Simulation summary

| formula | symmetry | system | functional | remark | net magnetization [μB/atom] |
|---|---|---|---|---|---|
| LiCaVF6 | P312 | - | r2SCAN+U | - | 0.2 |
| ZrTa3B4 | Pmm2, orthorhombic | - | DFT-r2SCAN | - | 0.0 |
| BiSc6S4 | Cmcm, orthorhombic | - | DFT-r2SCAN | - | 0.0 |
| ZnAlAsS | R3m | - | HSEsol | - | 0.0 |
| CuP2CrSe6 | C2, monoclinic | - | rev-vdW-DF2 | - | 0.3 |
| CsCdVCl6 | C2, monoclinic | - | r2SCAN+U+rVV10 | - | 0.0 |
| YZn3Co2 | Cmmm, orthorhombic | - | WC | - | 0.3 |
| Sr3Ru2O7 | I4/mmm | +3.6% shear strain between [110] and [001] | DFT-PBEsol | - | 0.3 |
| Hf2AuAl3 | R-3m, rhombohedral | - | DFT-r2SCAN | - | 0.1 |
| Ba2FeInO5 | Imma, orthorhombic | - | r2SCAN+U | - | 0.0 |
| BaHfSnTe5 | P21/m | - | DFT-r2SCAN | - | 0.0 |
| YScZrO5 | P4mm | - | DFT-r2SCAN | - | 0.0 |
| ScTi2In | Ama2, orthorhombic | - | DFT-r2SCAN | - | 1.0 |
| CuSiO3 | Pmma, orthorhombic | - | DFT-HSE06 | not the ground state | 0.2 |
| AuScS2 | R-3m, rhombohedral | - | r2SCAN+rVV10 | - | 0.0 |
| NiTaN2 | C2/m, monoclinic | - | DFT-r2SCAN | the magnetic order is undecided | 0.0 |